Computed values

1. MgScCo2Ni2 [Imm2]: PBEsol+DMFT electronic heat capacity coefficient γ 34.914 mJ/(mol K²)
2. intermetallic Rh<sub>5</sub>NiAl<sub>4</sub> [P4/mmm]: PBEsol+DMFT electronic heat capacity coefficient γ 28.78 mJ/(mol K²)